compound	symmetry	theory	result
Cd3 Se2 Te2 Zn1	Cmm2, no. 35	Stillinger-Weber (force field)	unit cell volume (16 atoms) 469.3 Å³
Ca1 Hg3 Mg2 O6	C2/m, no. 12	hybrid DFT (HSE06)	unit cell volume 351.7 Å³; number of atoms in the cell 24
Ba1 Hf1 O6 Sn2	P4mm, no. 99	DFT-PBEsol	unit cell volume (10 atoms) 139.4 Å³; volume per atom 13.94 Å³
ThRhGe	P-62m	DFT (r2SCAN)	unit cell volume 183.2 Å³; number of atoms in the cell 9; volume per atom 20.36 Å³
TiCoNi2	P4/mmm	DFT-PBEsol	unit cell volume (4 atoms) 44.60 Å³
AgCuAlGaSe2Te2	C2	DFT-PBEsol	unit cell volume (16 atoms) 408.4 Å³
Cr4 Mo1 Nb1	F-43m, no. 216	PET-OMat-S (machine-learned potential)	unit cell volume (24 atoms) 325.0 Å³
Co1 Mn1 P1	P-62m, no. 189	DFT-PBEsol	unit cell volume 97.65 Å³; number of atoms in the cell 9; volume per atom 10.85 Å³
Fe1 Ir4	R-3m, no. 166	hybrid DFT (HSE06)	unit cell volume (hexagonal axes) 207.3 Å³; number of atoms in the cell 15; volume per atom 13.82 Å³
Gd2Ga2Ge5	C2/m	PBE+U	unit cell volume (Z = 4) 757.1 Å³
Ba1 Ge4 Ni2 Sr1 Zn2	C222, no. 21	DFT (r2SCAN)	unit cell volume (20 atoms) 388.9 Å³
Sr4 Tl1 Zn1	P4/mmm, no. 123	MACE-MPA-0 (machine-learned potential)	unit cell volume 236.9 Å³; number of atoms in the cell 6; volume per atom 39.48 Å³